Computed values

Ti2Pt3Se10 (C2/m), sheet, 1 layer by HSE12 -> surface ionization potential 5.7 eV
Ge2PtSe2Te2 (C2/m), two-dimensional crystal, layer count 2 by r2SCAN+rVV10 -> surface ionization potential 5.5 eV
(110)-oriented cubic double perovskite PMW surface, top layer 2 O, then Pb2MgWO2, from the bulk band edges by HSE06 -> surface ionization potential 7.1 eV
Co4SnS8 (F-43m), (110) surface, ending in half a plane of S over Co, half a plane of S and Co2SnS4, from the bulk band edges by HSE06 -> surface ionization potential 6.4 eV
(010)-oriented CsLiCdO2 surface (P-1), 22.5 Å thick film by HSE06 -> surface ionization potential 4.3 eV
(101)-oriented LaSeCl surface (Pnma), top layer Cl, then La, from the bulk band edges by r2SCAN+rVV10 -> surface ionization potential 5.7 eV
(001)-oriented Cu10Hg3Zn2Sn5S20 surface (C2), top layer S, then Cu, S, Sn, S, Cu, S, Hg, S, Cu and S, from the bulk band edges by r2SCAN -> surface ionization potential 6.2 eV
(111)-oriented Cs2PoI6 surface (Fm-3m), 20.3 Å thick film by HSEsol -> surface ionization potential 6.5 eV
zinc orthogermanate (Zn2GeO4) (Pnma), (210) slab by r2SCAN -> surface ionization potential 7.4 eV
silicon(IV) oxide (SiO2) (I-43m), (100) slab, top layer a half-occupied layer of O, then Si, from the bulk band edges by r2SCAN -> surface ionization potential 10.6 eV [experiment: SiO2 (amorphous): surface ionisation energy = 9.4 eV]
(11-20)-oriented ZnGaAsS surface (R3m), top layer ZnGaAsS, then ZnGaAsS, from the bulk band edges by r2SCAN -> surface ionization potential 5.3 eV
(131)-oriented Mg5CoO6 surface (C2/m), top layer Mg5CoO6, then Mg5CoO6, from the bulk band edges by r2SCAN+U -> surface ionization potential 4.7 eV
(001)-oriented CsErSiS4 surface (P212121), top layer Cs, then S, from the bulk band edges by r2SCAN+rVV10 (remark: 4f levels left out) -> surface ionization potential 3.9 eV
(112)-oriented tetragonal double perovskite strontium zinc tungstate surface, top layer 2 O, then O, from the bulk band edges by HSE06 -> surface ionization potential 7.4 eV
(101)-oriented Mg2HgCdSe4 surface (I-42m), top layer a half-occupied layer of Se, then Mg, Se and Cd, from the bulk band edges by r2SCAN+rVV10 -> surface ionization potential 6.2 eV
(112)-oriented NaAgF4 surface (I4/mcm), top layer F, then 2 F, from the bulk band edges by HSE06 -> surface ionization potential 10.4 eV
Ni3Mo2O8(SeO3) (P-1), (010) slab, top layer a half-occupied layer of O, then Se, from the bulk band edges by r2SCAN+U -> surface ionization potential 7.5 eV
Ba4ZrO6 (R-3c), (10-11) surface, ending in O over 2 Ba, from the bulk band edges by HSE06 -> surface ionization potential 3.9 eV
(100)-oriented PbTi3O7 surface (P21/m) by r2SCAN -> surface ionization potential 5.9 eV
(110)-oriented ordered AlSb0.125As0.875 surface (F-43m), top layer Al4SbAs3, then Al4As4, from the bulk band edges by HSE06 -> surface ionization potential 5.6 eV
Pd3PtS4 (P42/m), (100) surface, ending in half a plane of Pd over Pd and 2 S, from the bulk band edges by r2SCAN -> surface ionization potential 5.4 eV
barium fluorapatite (Ba5(PO4)3F), (11-20) slab, top layer a half-occupied layer of Ba4F2, then O, from the bulk band edges by r2SCAN -> surface ionization potential 5.4 eV
(10-11)-oriented CaMn(BO3)2 surface (R-3), top layer O, then a half-occupied layer of Ca and B, from the bulk band edges by r2SCAN+U -> surface ionization potential 7.0 eV
(001)-oriented Y3In5S12 surface (P21/m), top layer S, then InS, from the bulk band edges by r2SCAN -> surface ionization potential 6.7 eV
RuGa3 (P42/mnm), (111) surface, ending in 2 Ga over Ru, from the bulk band edges by r2SCAN -> surface ionization potential 4.6 eV
zinc monoxide (ZnO) (P63mc), (10-10) slab, top layer Zn2O2, then Zn3O3, from the bulk band edges by r2SCAN -> surface ionization potential 6.1 eV [experiment: ZnO (zincite, P63mc): surface ionisation energy = 7.8 eV (film, nanostructure, nanocrystalline coating, surface not cleaned in vacuum, XPS valence band edge)]
BaAg2SnTeSe3 (P1), (01-1) surface, ending in half a plane of Ba over Se, from the bulk band edges by HSE06 -> surface ionization potential 3.5 eV
(01-12)-oriented CaNi(CO3)2 surface (R-3), top layer C, then O, from the bulk band edges by r2SCAN+U -> surface ionization potential 7.4 eV
Mn2O(BO3) (P21/c), (10-1) slab, top layer O (out of Mn2O3B), then Mn2O2B (out of Mn2O3B) and O, from the bulk band edges by HSE06 -> surface ionization potential 5.6 eV
(010)-oriented Y3Sc2InN6 surface (Cmmm), 14.2 Å thick film by LDA -> surface ionization potential 3.4 eV
(10-11)-oriented Na2Hf(OH)6 surface (R-3), top layer H, then O and Na, from the bulk band edges by HSE06 -> surface ionization potential 6.2 eV
cadmium carbodiimide (CdCN2) (I-42d), (110) slab, 3.4 Å thick film by WC -> surface ionization potential 5.4 eV